First-principles data

* BaCl$_2$ (I4$_1$/amd, #141): r2SCAN+rVV10 net magnetic moment 0.00 μB/formula unit
* Li$_6$CuCl$_8$ (Fm$\bar{3}$m, #225): PBE (remark: another spin order may be lower) total magnetic moment 1.00 μB per formula unit
* LaCrO4 (I41/a): PBEsol net magnetic moment 1.00 μB per formula unit
* In$_3$SbS$_6$ (P2$_1$/m, #11): r2SCAN+rVV10 total magnetic moment 0.00 μB per formula unit
* VO2 (Pbcn): r2SCAN+SOC total magnetic moment per formula unit 1.00 μB
* KSmS2 (R-3m): HSE06 (remark: other calculations of this phase find no net moment) magnetic moment 5.0 μB/formula unit
* Fe$_4$Ni$_5$ (I4/mmm, #139): PBEsol net magnetic moment 13.68 μB/formula unit
* tetragonal Ag8Cu8Al15TcS32 (P-4, #81): r²SCAN magnetic moment 0.00 μB/formula unit
* ZrTeO$_4$ (P2$_1$/c, #14): r²SCAN magnetic moment 0.00 μB per formula unit
* Ba$_3$SbN (R3m, #160): r2SCAN+rVV10 magnetic moment 0.00 μB/formula unit
* CoIn3 (P42/mnm): r²SCAN magnetic moment 0.00 μB per formula unit
* ThPb$_3$ (Pm$\bar{3}$m, #221): r²SCAN total spin moment 0.00 μB per formula unit
* VPd$_5$As (P4/mmm, #123): HSE06 (remark: doubtful: the cell isn't fully relaxed) total spin moment 2.20 μB/formula unit
* Ca$_3$LaHfTa$_3$O$_{14}$ (R$\bar{3}$m, #166): r²SCAN total spin moment per formula unit 0.00 μB
* TiHf$_2$V (F$\bar{4}$3m, #216): r²SCAN (remark: doubtful; another spin order may be lower) net moment 0.62 μB/formula unit
* Ti$_6$AuZn (Fm$\bar{3}$m, #225): r²SCAN (remark: the magnetic order is undecided) total magnetic moment 2.20 μB per formula unit
* EuCuSF (P4/nmm, #129): LDA total magnetic moment 7.00 μB/formula unit
* NaNiO$_2$ (P2$_1$/c, #14): HISS (remark: other calculations of this phase find no net moment) magnetic moment 1.0 μB per formula unit
* Ti$_4$Mn$_2$Ag$_3$O$_{13}$ (C2/m, #12): r²SCAN (remark: another spin order may be lower) net moment 7.00 μB/formula unit
* B$_{18}$O$_{21}$N$_4$ (R32, #155): HSE06 total magnetic moment 0.00 μB per formula unit
* MgMn$_5$O$_8$ (I$\bar{4}$m2, #119): HSE06 (remark: the magnetic order is undecided) net magnetic moment 5.00 μB per formula unit
* Y$_2$Ir$_3$Si$_5$ (Cmc2$_1$, #36): r²SCAN net magnetic moment 0.00 μB/formula unit
* SrMn$_2$F$_6$ (C2/m, #12): r2SCAN+U total magnetic moment per formula unit 0.00 μB
* beta-NiMn: LDA net moment per formula unit 4.34 μB
* FePd4 (I4/m): r²SCAN total magnetic moment per formula unit 4.58 μB
* BaMg$_2$In$_2$N$_4$ (P6$_3$/mmc, #194): r²SCAN total spin moment 0.00 μB per formula unit
* Pt2NiGa (P4/mmm): MS-B86bl net magnetic moment 0.86 μB per formula unit
* SmLaRh$_2$Pt$_2$ (Imm2, #44): PBEsol (remark: another spin order may be lower) net moment per formula unit 5.70 μB
* Co$_5$Pd$_2$ (C2/m, #12): PBE (remark: another spin order may be lower) magnetic moment per formula unit 9.32 μB
* Ca$_5$Ir$_3$S$_6$O$_6$ (P$\bar{6}$2m, #189): optB88-vdW (remark: another spin order may be lower) magnetic moment per formula unit 3.44 μB
* TiCoNiCu (P4mm, #99): AM05 magnetic moment per formula unit 0.08 μB
* ErCr$_4$Al$_8$ (I4/mmm, #139): r²SCAN (remark: 4f moments left out) net magnetic moment 0.00 μB/formula unit